First-principles data

1. monoclinic Ni-Rh-Zn compound NiRhZn₄ (space group C2/m, no. 12): r2SCAN electrons per atom (filled shells, Ni 3d) 9.1, band centre from the Fermi level (filled shells, Ni 3d) -1.61 eV, electrons per atom (filled shells, Rh 4d) 8.9, band centre from the Fermi level (filled shells, Rh 4d) -2.41 eV, electrons per atom (filled shells, Zn 3d) 10, band centre from the Fermi level (filled shells, Zn 3d) -7.61 eV
2. triclinic CuMn₅(PO₄)₆ (space group P1, no. 1): r²SCAN+U electrons per atom (filled shells, Cu 3d) 9.1, band centre from the valence band top (filled shells, Cu 3d) -3.28 eV, electrons per atom (filled shells, Mn 3d) 4.9, band centre from the valence band top (filled shells, Mn 3d) -3.86 eV, electrons per atom (filled shells, P 3p) 1.0, band centre from the valence band top (filled shells, P 3p) -5.89 eV
3. monoclinic ordered IrGe₀.₅Si₀.₅ (space group P2₁/m, no. 11): r2SCAN electrons per atom (filled shells, Si 3p) 2.6, band centre from the Fermi level (filled shells, Si 3p) -4.55 eV
4. orthorhombic barium silver selenide BaAg₄Se₃ (space group Cmcm, no. 63): r2SCAN electrons per atom (filled shells, Ag 4d) 9.8, band centre from the valence band top (filled shells, Ag 4d) -4.14 eV, electrons per atom (filled shells, Ba 5p) 6.0, band centre from the valence band top (filled shells, Ba 5p) -13.38 eV, electrons per atom (filled shells, Se 4p) 5.0, band centre from the valence band top (filled shells, Se 4p) -2.63 eV
5. monoclinic silver tungsten telluride AgW₆Te₆ (space group C2/m, no. 12): r²SCAN+rVV10 electrons per atom (filled shells, Ag 4d) 9.9, band centre from the Fermi level (filled shells, Ag 4d) -4.29 eV, electrons per atom (filled shells, W 5d) 5.0, band centre from the Fermi level (filled shells, W 5d) -2.66 eV, electrons per atom (filled shells, Te 5s) 1.8, band centre from the Fermi level (filled shells, Te 5s) -11.35 eV
6. TiSnO4 (space group I41md): r2SCAN electrons per atom (filled shells, O 2p) 5.0, band centre from the valence band top (filled shells, O 2p) -2.60 eV
7. K2UGeO6 (space group P42/m): r2SCAN electrons per atom (filled shells, K 3p) 6.0, band centre from the valence band top (filled shells, K 3p) -11.45 eV, electrons per atom (filled shells, U 6d) 1.7, band centre from the valence band top (filled shells, U 6d) -3.09 eV, electrons per atom (filled shells, U 5f) 2.5, band centre from the valence band top (filled shells, U 5f) -1.70 eV
8. tetragonal lanthanum vanadium platinum silicide La₂VPt₃Si₄ (space group P4̄m2, no. 115): r2SCAN electrons per atom (filled shells, La 5d) 2.3, band centre from the Fermi level (filled shells, La 5d) -2.82 eV, electrons per atom (filled shells, La 4f) 0.2, band centre from the Fermi level (filled shells, La 4f) -2.00 eV, electrons per atom (filled shells, V 3d) 3.9, band centre from the Fermi level (filled shells, V 3d) -1.51 eV